Calculated properties

Compound  Space group  Theory  Result
strontium nitride (Sr<sub>3</sub>N<sub>2</sub>)  #164  r²SCAN  unit cell volume (Z = 1) 125.5 Å³
chalcopyrite ZnSnAs2  I-42d  PET-OMat-S (machine-learned potential)  unit cell volume 421.4 Å³; number of atoms in the cell 16
orthorhombic strontium zirconate  #62  PET-MAD-S 1.6 (machine-learned potential)  volume of the conventional unit cell (20 atoms) 277.2 Å³; volume per atom 13.86 Å³
C<sub>4</sub>H<sub>11</sub>ClSi  #33  r²SCAN+rVV10  volume of the unit cell (68 atoms) 688.8 Å³
In<sub>2</sub>Ga<sub>2</sub>AsSb<sub>3</sub>  #6  LDA  volume of the conventional unit cell 233.1 Å³; number of formula units Z 1
CoAgAl<sub>6</sub>  #187  RPBE  conventional cell volume (Z = 1) 131.7 Å³; volume per atom 16.46 Å³
Pb<sub>2</sub>PtI<sub>6</sub>  #14  r²SCAN+rVV10  unit cell volume (Z = 2) 699.7 Å³; volume per atom 38.87 Å³
6H-BaTcO<sub>3</sub>  #194  r²SCAN  volume of the conventional unit cell 406.8 Å³; number of formula units Z 6